Computed values

SnHgAg₂Te₃S (#8) by r2SCAN -> total magnetic moment per formula unit 0.00 μB
Ti₂LiSi₂ (#127) by r2SCAN -> total magnetic moment per formula unit 0.00 μB
Fe₆SiSnGe (#174) by PBEsol (remark: another spin order may be lower) -> total magnetic moment per formula unit 12.33 μB
CoNi5In2 (I4/mmm) by optB88-vdW (remark: another spin order may be lower) -> total magnetic moment per formula unit 2.56 μB
Mg₂GeCrO₅ (#129) by PBE+U (remark: another spin order may be lower) -> total magnetic moment per formula unit 3.99 μB
Hf3CrMn2Si6 (Immm) by PBE -> total magnetic moment per formula unit 0.00 μB
SnSr₂GeO₆ (#87) by r2SCAN -> total magnetic moment per formula unit 0.00 μB
MgCuSe₃ (#15) by r2SCAN -> total magnetic moment per formula unit 0.00 μB
CoAgNa₂F₇ (#15) by r²SCAN+U -> total magnetic moment per formula unit 0.00 μB
Pt₂Rb₂Ge (#71) by r2SCAN -> total magnetic moment per formula unit 0.00 μB
monoclinic gadolinium oxide (#12) by r2SCAN -> total magnetic moment per formula unit 0.00 μB
Nd3FeGaSe7 (P63) by r2SCAN (remark: 4f moments left out; the magnetic order is undecided) -> total magnetic moment per formula unit 0.00 μB
Ir₂TiHfLi₂GeSi (#115) by r2SCAN -> total magnetic moment per formula unit 0.00 μB
RuCoMnNi (Pmmm) by WC (remark: another spin order may be lower) -> total magnetic moment per formula unit 2.41 μB
InZrS3 (P-3m1) by rev-vdW-DF2 -> total magnetic moment per formula unit 0.00 μB
CuMg₃Sc₄ (#123) by r2SCAN -> total magnetic moment per formula unit 0.00 μB
Cu2GaAlO4 (P-3m1) by r2SCAN -> total magnetic moment per formula unit 0.00 μB
manganese arsenide (#194) by PBEsol -> total magnetic moment per formula unit 2.44 μB
GaCo₂Ge (#225) by PBEsol+SOC -> total magnetic moment per formula unit 1.17 μB
AlTlSiO₄ (#62) by r2SCAN -> total magnetic moment per formula unit 0.00 μB
FeMnRbS₃ (#52) by r2SCAN -> total magnetic moment per formula unit 0.00 μB
Be₃ZnSe₄ (#121) by r²SCAN+rVV10 -> total magnetic moment per formula unit 0.00 μB
RhFeCa₃O₆ (#167) by r2SCAN -> total magnetic moment per formula unit 0.00 μB
FeMg₇O₈ (#123) by PBEsol (remark: another spin order may be lower) -> total magnetic moment per formula unit 3.94 μB